Simulation summary

crystal & symmetry & system & measured & functional & result \\
\hline
triclinic C9H16ClCuNO8 & P-1 & - & - & r2SCAN+rVV10 & Cu local moment 0.71 μB \\
rhombohedral Y5C & R-3m & - & - & HISS & theoretical energy gap 0.00 eV \\
rhombohedral Pb2CoTeO6 & R-3 & - & Pb2CoTeO6 (cubic, Fm-3m): density 8.994 g/cm³ (single crystal, X-ray density from cell) & r2SCAN+U & G 26.4 GPa; tensile modulus 74.5 GPa; Poisson ratio 0.41; crystallographic density Dx 8.95 g cm⁻³; hydrostatic bulk modulus 138 GPa; A^U 9.6 \\
3R beta-CuSCN & R3m & interstitial H, in the growth that favours it most & - & r2SCAN with HSE06 band edges & formation energy (charge +1, Fermi level at VBM) 1.26 eV; formation energy (charge 0, Fermi level at VBM) 1.41 eV; formation energy (charge -1, Fermi level at VBM) 2.52 eV \\